Q: What does r²SCAN give for intermetallic Co2Cu2Ni3 [P-1, #2] (remark: another spin order may be lower)?
A: The total magnetic moment per formula unit is 5.77 μB.

Q: What does r²SCAN give for the indium titanium nitride In2Ti5N3 [R-3m, #166]?
A: The total magnetic moment per formula unit is 0.00 μB.

Task: estimate the r²SCAN result for LiMgB15C3N12 [P-3].
Answer: total magnetic moment per formula unit 0.00 μB

Task: estimate the PBE+U result for MnSO3F [P2_1/c, #14] (remark: another spin order may be lower).
Answer: total magnetic moment per formula unit 4.00 μB

Q: What does vdW-DF-cx give for 1T-VSe2 (remark: in its own antiferromagnetic order)?
A: The total magnetic moment per formula unit is 0.00 μB.

Q: What does rVV10 give for the lead manganese chloride PbMnCl6 [Pmma, #51] (remark: another spin order may be lower)?
A: The total magnetic moment per formula unit is 3.88 μB.

Task: estimate the r2SCAN+rVV10 result for RhSbP [P2_1/c, #14].
Answer: total magnetic moment per formula unit 0.00 μB

Task: estimate the PBEsol result for intermetallic FePd4 [I4/m, #87].
Answer: total magnetic moment per formula unit 4.47 μB

Q: What does MS-PBEl give for the ytterbium vanadium oxide YbVO4 [I4_1/amd, #141] (remark: 4f moments left out)?
A: The total magnetic moment per formula unit is 0.00 μB.

Q: What does r2SCANh give for the thallium gold oxide Tl3AuO6 [P-1, #2]?
A: The total magnetic moment per formula unit is 0.00 μB.

Q: What does HSE06 give for TiHfGaZn6O4N5 [Cc, #9]?
A: The total magnetic moment per formula unit is 0.00 μB.

Q: What does r²SCAN give for GdIr3Sn2 [P6mm] (remark: the magnetic order is undecided)?
A: The total magnetic moment per formula unit is 0.00 μB.

Task: estimate the HSE06 result for CdMgSeS [Pmn2_1, #31].
Answer: total magnetic moment per formula unit 0.00 μB

Q: What does PBEsol give for the thallium lithium chromium hydride Tl2LiCrH6 [P-3m1, #164] (remark: another spin order may be lower)?
A: The total magnetic moment per formula unit is 3.0 μB.

Task: estimate the r²SCAN result for UTeS [Pnma, #62].
Answer: total magnetic moment per formula unit 0.00 μB

Q: What does vdW-DF3-opt2 give for BiSeBr [Pnma, #62]?
A: The total magnetic moment per formula unit is 0.00 μB.

Q: What does PBEsol give for Sr2MnFeO6 [Fm-3m]?
A: The total magnetic moment per formula unit is 6.92 μB.

Q: What does r²SCAN give for Ba2GdTaO6 [I4/m] (remark: the magnetic order is undecided)?
A: The total magnetic moment per formula unit is 7.0 μB.

Task: estimate the r²SCAN result for the magnesium niobium oxide MgNb2O4 [Cc, #9].
Answer: total magnetic moment per formula unit 0.00 μB

Task: estimate the HSEsol result for Ca5Se4S [I-4m2].
Answer: total magnetic moment per formula unit 0.00 μB

Q: What does v2-sregTM give for CaMnSn [P4/nmm] (remark: not the ground state)?
A: The total magnetic moment per formula unit is 4.20 μB.

Task: estimate the HSE06 result for BeAlO4B [P2_1, #4].
Answer: total magnetic moment per formula unit 0.00 μB

Task: estimate the r²SCAN result for the hafnium titanium boride Hf2TiB6 [P6_3/mmc, #194].
Answer: total magnetic moment per formula unit 0.00 μB

Task: estimate the r2SCAN+rVV10 result for the calcium magnesium tin sulfide CaMgSnS4 [Pmc2_1, #26].
Answer: total magnetic moment per formula unit 0.00 μB

Q: What does PBEsol give for intermetallic Co2Pt7 [Fmmm, #69]?
A: The total magnetic moment per formula unit is 6.13 μB.

Task: estimate the r²SCAN result for the iron silicide Fe3Si4 [C2/m, #12].
Answer: total magnetic moment per formula unit 0.00 μB

Task: estimate the r2SCAN+U result for FeCs2BO4 [F-43m, #216].
Answer: total magnetic moment per formula unit 0.00 μB

Q: What does PBEsol give for the europium aluminum germanide EuAl2Ge2 [P-3m1, #164]?
A: The total magnetic moment per formula unit is 6.87 μB.

Task: estimate the r²SCAN result for the magnesium titanium vanadium nitride MgTi2V2N5 [Pm, #6].
Answer: total magnetic moment per formula unit 0.00 μB

Q: What does BLYP give for Mn2SSe [P3m1] (remark: not the ground state)?
A: The total magnetic moment per formula unit is 10.00 μB.

Q: What does r²SCAN give for Zr4Ge3Si4P [Amm2]?
A: The total magnetic moment per formula unit is 0.00 μB.

Q: What does rev-vdW-DF2 give for InSb3O14P2 [R-3m, #166]?
A: The total magnetic moment per formula unit is 0.00 μB.